Calculated properties

Compound, Symmetry, expt., Theory, Result
tetragonal LiLu₂Al, #123, -, DFT (r2SCAN), D_calc 7.10 g/cm^3; cohesive energy per atom 3.62 eV atom⁻¹; Fermi-level density of states 0.531 per eV per atom
cubic BaZn, #221, a = 4.09 Å (CsCl type), DFT (PBEsol), "D_calc 5.298 g/cm^3; average nearest-neighbor distance 3.456 Å; lattice constant a 3.990 Å; ⟨dNN⟩ (Zn site, 8-fold coordination) 3.456 Å"
orthorhombic CuAuS, #63, -, DFT (r2SCAN), D_calc 8.73 g/cm^3; cohesive energy per atom 3.57 eV atom⁻¹
hexagonal KAuSn, #194, -, DFT (PBE), D_calc 5.81 g/cm^3; formation energy with respect to competing phases 105 meV/atom; cohesive energy per atom 2.60 eV atom⁻¹; Fermi-level density of states 0.87 per eV per atom
cubic ScMoF₆, #225, -, DFT (r2SCAN), D_calc 3.17 g/cm^3; formation energy with respect to competing phases 6 meV/atom; cohesive energy per atom 5.29 eV atom⁻¹
cubic iridium diphosphide, #205, IrP2 (P21/c): density = 9.325 g/cm³ (x-ray), DFT (r2SCAN), D_calc 9.16 g/cm^3; formation energy with respect to competing phases 222 meV/atom; cohesive energy per atom 5.24 eV atom⁻¹; Fermi-level density of states 0.82 per eV per atom
Ca5ZnO6, C2/m, -, DFT (r2SCAN), D_calc 3.83 g/cm^3; formation energy with respect to competing phases 58 meV/atom; cohesive energy per atom 5.31 eV atom⁻¹
tetragonal Cu₂Be₄S₃, #115, -, DFT (PBE), D_calc 3.42 g/cm^3; formation energy with respect to competing phases 262 meV/atom; cohesive energy per atom 3.94 eV atom⁻¹; Fermi-level density of states 0.26 per eV per atom